Calculated properties

formula & symmetry & method & R at λ = 450 nm [%] & R at λ = 550 nm [%] & R at λ = 633 nm [%] & R at λ = 650 nm [%] \\
\hline
tetragonal Mg$_2$Pt$_9$In & P4/mmm & r2SCAN & 63 & 69 & 60 & 59 \\
rhombohedral CaEuTe$_2$ & R-3m & r2SCAN+rVV10 & 27 & 22 & 20 & 20 \\
HfZnSi & Pnma & r2SCAN & 48 & 52 & 54 & 54 \\
tetragonal Mg$_3$Pd$_{12}$Bi & P4/mmm & r2SCAN & 62 & 61 & 61 & 61 \\
hexagonal PdCu$_6$Ga & P-6m2 & r2SCAN & 62 & 71 & 73 & 73 \\
tetragonal Hf$_2$MnPt & P4/mmm & r2SCAN & 46 & 52 & 55 & 55 \\
orthorhombic Sc$_6$Ir$_5$Al & Immm & r2SCAN & 33 & 45 & 59 & 61 \\
hexagonal TbHg$_3$ & P6$_3$/mmc & r2SCAN & 58 & 63 & 71 & 72 \\
tetragonal Nb$_2$NiPd & P4/mmm & r2SCAN & 51 & 60 & 67 & 67 \\
rhombohedral Hf$_2$C & R-3m & r2SCAN & 36 & 43 & 52 & 52 \\
cubic Sc$_2$CoRu & Fm-3m & r2SCAN & 43 & 46 & 52 & 51 \\
Zr2RuSi2 & C2/m & r2SCAN & 49 & 49 & 49 & 49 \\